DFT results

We ran r2SCAN on Fe3CoGa in Cm and found that its occupation n_4p per Ga atom is 2.8 and its centroid of the occupied Ga 4p PDOS (EF = 0) is -4.03 eV.
When holes in NaYGeO4 in Pnma is calculated with HSE06 + SOC, the thermopower S with 1e+18 carriers/cm³ at 300 K is 697 μV K⁻¹, the thermopower S with 1e+19 carriers/cm³ at 300 K is 498 μV K⁻¹, the thermopower S with 1e+20 carriers/cm³ at 300 K is 300 μV K⁻¹ and the thermopower S with 1e+21 carriers/cm³ at 300 K is 112 μV K⁻¹.
When FeIrGa(10-10) surface in P-62m (thickness t = 4.1 Å) is calculated with r2SCAN, the magnetic moment is 1.23 μB/atom.
When MnPd15Sn4 in P4/mmm is calculated with r²SCAN + SOC, the magnetization due to electron spin is 0.18 T.
When Ir4PdAl5 in P4/mmm is calculated with r2SCAN, the real part of the relative permittivity at 633 nm is -2.8 and the imaginary part of the dielectric function at 633 nm is 13.
We ran r²SCAN+rVV10 on C16H28Cu4I4N4O2S2 in P-1 and found that its occupation n_2p per N atom is 3.3, its normalized first moment of the occupied N 2p projected density of states about the VBM is -5.67 eV, its occupation n_1s per H atom is 0.6, its normalized first moment of the occupied H 1s projected density of states about the VBM is -6.56 eV, its occupation n_3d per Cu atom is 9.8 and its normalized first moment of the occupied Cu 3d projected density of states about the VBM is -1.48 eV.
We ran HSE06 on LaPrBr5 in P21/m (remark: 4f moments left out) and found that its max abs(m) in Pr atomic spheres is 0.19 Bohr magnetons and its max abs(m) in La atomic spheres is 0.13 Bohr magnetons.
We ran r2SCAN on Ag7Ga in Fmmm and found that its density of states within about 0.2 eV of the Fermi energy is 0.271 states/eV per atom, its isotropic shear modulus μ (Hill approximation) is 23.32 GPa, its VRH Young's modulus is 65.03 GPa, its νH is 0.394, its polycrystalline P-wave velocity is 3.648 km s⁻¹ and its isotropic aggregate VS is 1.526 km s⁻¹.
We ran PBEsol on GdYIn2Al4 in P4/mmm (2:2 superlattice) and found that its atomic volume is 20.5 Å³/atom.
We ran r2SCAN on RaZnO2 in P3121 and found that its bulk modulus K is 88 GPa.
When Mg2CdO3 in P-3m1 is calculated with r2SCAN, the Bader volume averaged over Mg sites is 4.6 Å^3, the Bader volume averaged over Cd sites is 13.0 Å^3 and the Bader volume averaged over O sites is 13.7 Å^3.
We ran r2SCAN on Na7O2(PO4) in Ibam and found that its convex hull distance ΔE_hull is 43 meV per atom, its cohesive energy is 3.89 eV/atom and its ρ is 2.48 g/cm^3.
When GaTaO4 in Cmmm (+3% uniaxial strain along [010]) is calculated with optB88-vdW, the strain energy per atom is 6.064 meV per atom and the uniaxial stress (tension positive) is 5.825 GPa.
We ran PBEsol on Ba2HfO4 in I4/mmm (remark: doubtful: two programs disagree under PBEsol) and found that its atomic volume is 16.3 Å³/atom.
When Th4UO10 in R-3m is calculated with r²SCAN+U, the net magnetization is 0.11 T.
When KGe2N3(110) surface in Cmc21 is calculated with r2SCAN, the valence band maximum below the vacuum level is 3.86 eV.
We ran r²SCAN+rVV10 on the point defect V_{Si}^0 in SbSiSe3 in R-3 (at the Si-rich extreme) and found that its defect formation energy is 0.91 eV.
When Cr6Ga3CN2 in P63/mcm is calculated with r2SCAN, the energy relative to competing phases is 17 meV per atom and the electronic DOS g(EF) is 0.54 per eV per atom.
When SrCaAuSb in F-43m is calculated with r²SCAN+rVV10, the electron band mass is 0.19 m0.
We ran r²SCAN+rVV10 on Tl4NpS4 in C2/m and found that its calculated Eg^dir is 1.11 eV and its calculated band gap including spin-orbit coupling is 0.75 eV.
We ran r2SCAN on Ag2In2GeS6 in Cc and found that its normalized first moment of the occupied Ge 4s projected density of states about the VBM is -10.19 eV, its occupation n_4p per Ge atom is 2.2, its occupation n_3p per S atom is 4.7 and its normalized first moment of the occupied S 3p projected density of states about the VBM is -2.65 eV.
When Cs3LaY2S6 in Cm is calculated with r2SCAN, the min. optical phonon freq. at Γ (imag. as negative) is 55.74 cm⁻¹, the average high-frequency dielectric constant is 4.506 and the zero-frequency electronic refractive index (directional average) is 2.123.
When Ba3InBi3 in P63/m is calculated with r²SCAN+rVV10, the hole effective mass in the ab plane is 1.2 m0 and the effective mass of holes in the c direction is 0.24 m0.
We ran r2SCAN on Sr3Pd6Sb5 in Pmmn and found that its density of states at the Fermi level is 0.40 per eV per atom.